Simulation summary

formula	symmetry	theory	volume of the conventional unit cell [Å³]	number of formula units Z
Fe3Sn2Pb	P-6m2, No. 187	r²SCAN+rVV10	113.2	1